Computed values

delafossite AgGaO2 (R-3m) by r2SCAN+D3 → cell volume V (hexagonal axes) 142.1 Å³, number of formula units Z 3